Simulation summary

MnIn2GaO6 [P1] by r2SCAN+U => C44 68.3 GPa, C55 75.1 GPa, C66 85.6 GPa, C14 -10.4 GPa, C15 -17.8 GPa, C16 19.5 GPa